{"formula": "monoclinic NaAmBO₃", "sg": "No. 12", "xc": "r2SCAN meta-GGA", "net moment [μB/atom]": 1.2}
{"formula": "FeNiP", "sg": "I-4m2", "xc": "r2SCAN meta-GGA", "net moment [μB/atom]": 0.0}